Simulation summary

Task: estimate the GGA-PBEsol result for monoclinic ordered PtSSe₀.₅Te₀.₅ (P2₁/m, #11).
Answer: cell volume 241.8 Å³ and number of atoms in the cell 12

Task: estimate the MACE-MPA-0 (machine-learned potential) result for cubic K₃Pb (Pm3̄m, #221).
Answer: unit cell volume 190.5 Å³ and number of formula units Z 1

Task: estimate the r2SCAN+rVV10 result for LiBSe2 (P-4m2).
Answer: unit cell volume 69.92 Å³ and number of formula units Z 1

Task: estimate the r2SCAN+rVV10 result for tetragonal Te₃Tl₅ (I4/mcm, #140).
Answer: unit cell volume (32 atoms) 1059 Å³